First-principles data

Within r2SCAN0, BeHg2ZnTe4 (No. 25) is found to have a cell volume V of 237.5 Å³ and a number of formula units Z of 1.
LaFCl2 (C2/c) was studied in PBEsol, where its volume of the unit cell (Z = 4) equals 374.4 Å³.
LaRuGe3 (I4mm) was studied in r²SCAN, where its unit cell volume equals 199.4 Å³ and its number of formula units Z equals 2.
Rh2NiAg3 (No. 12) was studied in PBEsol, where its volume of the unit cell equals 174.0 Å³ and its number of formula units Z equals 2.
Ti2Au2Al3Ga (No. 69) was studied in PET-MAD-S 1.6 (machine-learned potential), where its conventional cell volume equals 500.2 Å³ and its number of formula units Z equals 4.
Ba2Sr2GeTe2 (Fdd2) was studied in r2SCAN+rVV10, where its volume of the conventional unit cell equals 2055 Å³, its number of formula units Z equals 8 and its volume per atom equals 36.70 Å³.
Within PBEsol, Y2S2Se (No. 71) is found to have a unit cell volume (10 atoms) of 266.9 Å³.
Ta2WMo (No. 225) was studied in rSCAN, where its unit cell volume equals 266.8 Å³ and its number of formula units Z equals 4.
HfAs2 (P4/nmm) was studied in r²SCAN, where its unit-cell volume (Z = 2) equals 113.2 Å³.
Within PBEsol, Ba3Zn2Ge4 (No. 12) is found to have a unit cell volume (18 atoms) of 477.6 Å³ and a volume per atom of 26.53 Å³.
Within HSE06, cubic BTO is found to have a volume of the conventional unit cell of 62.90 Å³ and a number of atoms in the cell of 5.
Within r²SCAN, Sc3ZrRh (C2/m) is found to have a cell volume V of 421.4 Å³ and a number of formula units Z of 4.